compound & space group & system & theory & remark & result & experiment \\
\hline
Ca3Ag5F12 & P-62m & - & r2SCAN & - & mean field temperature 165 K; Curie Weiss temperature 165 K; magnon bandwidth 396 meV & - \\
TaMnIrTl & F$\bar{4}$3m & - & r2SCAN & doubtful: the gap is so narrow that the bands may be crossed or inverted & theoretical band gap 0.07 eV & - \\
Zn$_{3}$PbTe$_{4}$ & Pm$\bar{3}$m & - & optB88-vdW & doubtful: it includes the strain energy of another functional's geometry & formation energy -0.16 eV per atom & - \\
Zn$_{2}$MnSe$_{3}$ & Cc & - & r2SCAN & - & theoretical least direct gap 2.08 eV & - \\
CsHg$_{2}$Br$_{5}$ & P2$_{1}$/m & - & r²SCAN+rVV10 & - & elastic constant (C46) -0.1 GPa & - \\
MnWO4 & No. 14 & - & r²SCAN+U & - & distance to the next valence band of its spin 0.00 eV & - \\
CaZnGe$_{2}$N$_{4}$ & I$\bar{4}$ & T = 600 K & r2SCAN & - & lattice thermal conductivity (a) 6.0 W/(m K); lattice thermal conductivity (b) 6.0 W/(m K); lattice thermal conductivity (c) 5.6 W/(m K) & - \\
PrSbO4 & P21/c & - & r2SCAN & - & hole mass (at 14° from [101]) 4.2 m_e; hole mass (along b) 5.2 m_e; hole mass (at 15° from [10−1]) 8.4 m_e & - \\
β-SnB$_{4}$O$_{7}$ & - & germanium substitutional on boron, Wyckoff 4b, (x, y, z) = (0.12, 0.67, 0.45) & HSE06 & - & transition level above valence band (+1/-1) 3.04 eV; transition level below conduction band (+1/-1) 1.75 eV; transition level above valence band (-1/-3) 4.19 eV; transition level below conduction band (-1/-3) 0.60 eV & - \\
SrCa & P4/mmm & - & r2SCAN & - & daylight through a 10 nm film 66 %; width of hyperbolic range 0.00 eV; mean interband ε2 from 800 to 2500 nm 19 & - \\
Cs$_{3}$PaNp$_{2}$Te$_{6}$ & C2/m & - & r²SCAN+rVV10 & - & volume 40.6 Å³ per atom & - \\
Ba$_{3}$HfZr$_{2}$O$_{9}$ & P$\bar{3}$m1 & - & r²SCAN shifted to the HSE06 gap & - & onset of direct absorption at 1 per μm 5.10 eV; theoretical onset above band gap 0.27 eV; onset of direct absorption at 10 per μm 5.68 eV; direct absorption at 589 nm 0.00 per μm; efficiency of an ideal solar cell 0.5 μm thick by direct absorption 0.0 % & - \\
monolayer ZrNCl on W(100) & - & - & r²SCAN+rVV10 with HSE06 band edges & this method failed a lab check: a barrier's change between two contacts, against spectra & electron barrier -0.188 eV; hole barrier 3.069 eV & - \\
rhombohedral RbLaO$_{2}$ (0001)/tetragonal Bi$_{2}$O$_{2}$Se (101) & - & - & r²SCAN+rVV10 & - & work of separation 0.619 J/m²; shortest distance across 2.79 Å; interface dipole -1.59 eV & - \\
HfO$_{2}$ & Pa$\bar{3}$ & - & HISS & - & theoretical band gap 6.45 eV & HfO2 (phase not stated): band gap 6.0 eV (gate oxide) \\
Ni$_{2}$PdPt$_{3}$ & P4/mmm & - & r2SCAN & - & mean Bader basin volume (Ni) 9.7 Å³; mean Bader basin volume (Pd) 14.2 Å³; mean Bader basin volume (Pt) 16.4 Å³ & - \\
Li$_{3}$Zn & Fm$\bar{3}$m & - & r²SCAN+rVV10 & - & shear modulus 7 GPa; Young's modulus 19 GPa & - \\
TaBe$_{2}$ & Fd$\bar{3}$m & - & r2SCAN & - & electrons per atom (filled shells, Ta 5d) 3.8; band centre from the Fermi level (filled shells, Ta 5d) -1.70 eV & - \\
LiNb$_{3}$O$_{8}$ & C2/c & conduction electrons & r²SCAN+SOC & - & highest power factor over relaxation time (300 K) 11 ×10¹⁰ W/(m K² s); highest power factor over relaxation time (600 K) 21 ×10¹⁰ W/(m K² s); highest power factor over relaxation time (900 K) 25 ×10¹⁰ W/(m K² s) & - \\
NaBaTbBr6 & P-31c & - & r²SCAN+rVV10 & - & hole mass (in the ab plane) 14 m_e; hole mass (along c) 1.8 m_e & - \\
Bi3W2SbO12 & P1 & holes & HSE06+SOC & - & Seebeck coefficient at 300 K (doping 1e+18 per cm³) 658 μV/K; Seebeck coefficient at 300 K (doping 1e+19 per cm³) 460 μV/K; Seebeck coefficient at 300 K (doping 1e+20 per cm³) 264 μV/K; Seebeck coefficient at 300 K (doping 1e+21 per cm³) 84 μV/K & - \\
Hf$_{2}$NbN$_{3}$ & C2/m & - & r2SCAN & - & permittivity at 633 nm (ε1) -19; permittivity at 633 nm (ε2) 12 & - \\
ZnNiCoO(PO$_{4}$)$_{2}$ & Pnma & - & r²SCAN+U & - & hole mass (along b) 2.0 m_e; hole mass (along a) 9.2 m_e; hole mass (along c) 12 m_e & - \\
non-crystalline Te-Se-Sb (37 at.% Se and 24 at.% Sb, balance Te) & - & - & r²SCAN+rVV10 & a learned potential made the glass & density 5.458 g/cm³; Young's modulus 19.631 GPa; mean coordination 2.440; mean bond length 2.718 Å; formation energy -0.046 eV/atom & - \\
La$_{3}$SnC & P$\bar{1}$ & - & r2SCAN & - & plasma frequency 2.07 eV; rms Fermi velocity 2.72 ×10⁵ m/s; resistivity times mean free path 33.6 ×10⁻¹⁶ Ω m²; lowest plasma frequency 1.60 eV; highest plasma frequency 2.54 eV; resistivity times mean free path along best axis 24.1 ×10⁻¹⁶ Ω m² & - \\
ScInTe3 & Cmc21 & interstitial Te & r²SCAN+rVV10 with HSE06 band edges & further charges may be stable & transition level above valence band (+1/0) 0.14 eV; transition level below conduction band (+1/0) 1.02 eV; transition level above valence band (0/-2) 1.01 eV; transition level below conduction band (0/-2) 0.15 eV & - \\
Y2Pt6Ge & P-3m1 & - & r2SCAN & - & mean interband ε2 from 800 to 2500 nm 42 & - \\
monolayer GaS on Cr(110) & - & - & r²SCAN+rVV10 with HSE06 band edges & this method failed a lab check: a barrier's change between two contacts, against spectra & electron barrier 0.876 eV; hole barrier 2.40 eV & - \\
Be$_{4}$B$_{6}$O$_{12}$Se & I$\bar{4}$3m & - & r2SCAN & - & shear modulus 140 GPa; Young's modulus 342 GPa; Poisson ratio 0.22; density 3.30 g/cm³; hydrostatic bulk modulus 204 GPa; universal anisotropy index 0.17 & - \\
CaY4Pd15 & P4/mmm & - & r2SCAN & - & electrons per atom (filled shells, Y 4d) 2.0; band centre from the Fermi level (filled shells, Y 4d) -2.78 eV; electrons per atom (filled shells, Pd 4d) 9.4; band centre from the Fermi level (filled shells, Pd 4d) -2.47 eV & - \\
Y$_{3}$CP & C2/m & - & r2SCAN & the magnetic order is undecided & largest atomic moment 0.03 μB; magnetisation 0.04 T; size of the spin polarisation at Fermi level 24 % & - \\
RaFeIO6 & P312 & - & HSE06 & - & theoretical least direct gap 3.28 eV; theoretical band gap with spin-orbit coupling 3.23 eV & - \\